Computed values

Calculations on the zinc manganese tin oxide ZnMn₂SnO₆ in R3, #146 with PBEsol yield a cell volume V (hexagonal axes, Z = 3) of 318.4 Å³.

With r2SCAN, we obtain for intermetallic TiFeCoAl in P4/nmm, #129 a cell volume V (Z = 2) of 95.76 Å³ and a volume per atom of 11.97 Å³.

Calculations on cubic strontium dichloride with r2SCAN yield a cell volume V (12 atoms) of 342.2 Å³.

Calculations on the tungsten nickel gallium carbide W₄NiGaC₂ in P-6m2, #187 with LDA yield a cell volume V of 100.5 Å³ and a number of formula units Z of 1.